First-principles data

crystal & space group & method & ΔH$_{f}$ [eV atom⁻¹] \\
\hline
NiIr2Zn8 & Immm & r2SCAN meta-GGA & -0.20 \\
TiNbPdAu & P4mm, No. 99 & r2SCAN meta-GGA & -0.40 \\